Simulation summary

Crystal, Symmetry, Functional, Result
KRhO2, #194, r²SCAN, volume of the unit cell (Z = 2) 100.5 Å³
YGaN2, #10, PBEsol, volume of the unit cell (12 atoms) 144.2 Å³; volume per atom 12.02 Å³
orthorhombic CuGeO3, Pmma, r²SCAN, conventional cell volume 121.5 Å³; number of atoms in the cell 10; volume per atom 12.15 Å³
K4(O2)Cl2, #139, r2SCAN+rVV10, unit cell volume (Z = 2) 417.3 Å³